- Cr2AlB (No. 194), -1.6% strain applied along the [11-20] axis: GGA-PBEsol lowest optical phonon at the zone centre (negative if imaginary) 113.9 cm⁻¹
- MgGeP2 (I-42d), +0.75% shear strain between [100] and [001]: MACE-MPA-0 (machine-learned potential) lowest optical phonon at the zone centre (negative if imaginary) 105.0 cm⁻¹
- BiGaF6 (No. 148), (11-20) plane strained biaxially by -1%: PBE0+SOC lowest optical phonon at the zone centre (negative if imaginary) 83.33 cm⁻¹
- HgZn4S4Se (Imm2): PET-OMat-S (machine-learned potential) lowest optical phonon at the zone centre (negative if imaginary) 29.93 cm⁻¹, mean lattice thermal conductivity at 300 K 3.299 W/(m K), mean lattice thermal conductivity at 300 K with a single isotope of each element 3.389 W/(m K)
- Ba2Bi2O2Se3 (No. 12): r²SCAN lowest optical phonon at the zone centre (negative if imaginary) 47.93 cm⁻¹, mean electronic relative permittivity 7.931, long-wavelength refractive index (mean over directions) 2.816
- Pb3Sn3Se2Te4 (No. 12): r²SCAN lowest optical phonon at the zone centre (negative if imaginary) -34.71 cm⁻¹
- Sc2Te (No. 129): MACE-MPA-0 (machine-learned potential) lowest optical phonon at the zone centre (negative if imaginary) 55.43 cm⁻¹
- RhPt (No. 123): SevenNet-0 (machine-learned potential) lowest optical phonon at the zone centre (negative if imaginary) 78.01 cm⁻¹
- BaMgCu2P2 (P-3m1): HSE lowest optical phonon at the zone centre (negative if imaginary) 74.08 cm⁻¹
- Li2Ga (No. 63), +1% strain applied along the [010] axis: GGA-PBEsol lowest optical phonon at the zone centre (negative if imaginary) 73.89 cm⁻¹
- Mg2KInS4 (No. 121): r2SCAN+D4 lowest optical phonon at the zone centre (negative if imaginary) 89.72 cm⁻¹, mean electronic relative permittivity 4.192, long-wavelength refractive index (mean over directions) 2.047, birefringence (extraordinary less ordinary index) -0.040
- CuTiF6 (Fm-3m): r²SCAN (remark: doubtful) lowest optical phonon at the zone centre (negative if imaginary) -1210 cm⁻¹
- Mo2S3Te (Pm): HSE06+D3(BJ) lowest optical phonon at the zone centre (negative if imaginary) 134.1 cm⁻¹
- KAsS2 (No. 164): HISS lowest optical phonon at the zone centre (negative if imaginary) -141.7 cm⁻¹
- Sr2PtAl (R3m), +2% uniaxial strain along [11-20]: GGA-PBEsol lowest optical phonon at the zone centre (negative if imaginary) 70.26 cm⁻¹
- Ba2HgO2Br2 (No. 12), under uniaxial strain of +2.4% in the [001] direction, other dimensions fixed: GGA-PBEsol lowest optical phonon at the zone centre (negative if imaginary) 56.37 cm⁻¹, mean electronic relative permittivity 3.967, long-wavelength refractive index (mean over directions) 1.992
- 4H-Ge (P63/mmc), +3% shear strain between [0001] and [11-20]: GGA-PBEsol lowest optical phonon at the zone centre (negative if imaginary) 46.66 cm⁻¹
- ordered In0.5Al0.5Sb (No. 160), under uniaxial strain of +1.6% in the [11-20] direction, other dimensions fixed: r²SCAN lowest optical phonon at the zone centre (negative if imaginary) 31.44 cm⁻¹
- ordered Ba0.5Ca0.5AgTeF (No. 99), external pressure of 1 GPa: r²SCAN lowest optical phonon at the zone centre (negative if imaginary) 50.91 cm⁻¹, mean electronic relative permittivity 5.946, long-wavelength refractive index (mean over directions) 2.438
- AgCuAl (No. 11): EAM (force field) lowest optical phonon at the zone centre (negative if imaginary) 85.34 cm⁻¹
- Rb2K3NaO2Te (No. 25): SevenNet-0 (machine-learned potential) lowest optical phonon at the zone centre (negative if imaginary) 49.49 cm⁻¹
- IrSbP (P21/c): SevenNet-0 (machine-learned potential) lowest optical phonon at the zone centre (negative if imaginary) 47.69 cm⁻¹
- ordered Ge0.375Si0.625 (No. 160), +1.6% strain applied along the [0001] axis: DFT-LDA lowest optical phonon at the zone centre (negative if imaginary) 62.59 cm⁻¹
- CaMnF6 (No. 149): MACE-MPA-0 (machine-learned potential) lowest optical phonon at the zone centre (negative if imaginary) 84.31 cm⁻¹
- LuWO4 (No. 65): MACE-MPA-0 (machine-learned potential) lowest optical phonon at the zone centre (negative if imaginary) 83.68 cm⁻¹
- Y2BiSbO8 (No. 65): PET-OMAD-S (machine-learned potential) lowest optical phonon at the zone centre (negative if imaginary) 21.57 cm⁻¹
- Al4ZrGeO10 (Amm2): SevenNet-l3i5 (machine-learned potential) lowest optical phonon at the zone centre (negative if imaginary) -52.64 cm⁻¹
- Ti2Ir3Al (No. 123): GGA-PBEsol lowest optical phonon at the zone centre (negative if imaginary) 72.59 cm⁻¹
- yuanjiangite (AuSn), +0.5% strain applied along the [11-20] axis: PET-OMat-S (machine-learned potential) lowest optical phonon at the zone centre (negative if imaginary) 42.88 cm⁻¹
- MgZnRh2N2 (P4/mmm): PET-OMAD-S (machine-learned potential) lowest optical phonon at the zone centre (negative if imaginary) 66.62 cm⁻¹
- krypton (No. 194), external pressure of 3 GPa: HSE06+D3 lowest optical phonon at the zone centre (negative if imaginary) 40.29 cm⁻¹
- LuMgNO (No. 123), +3% biaxial strain in (110), no Poisson relaxation: GGA-PBEsol lowest optical phonon at the zone centre (negative if imaginary) 33.05 cm⁻¹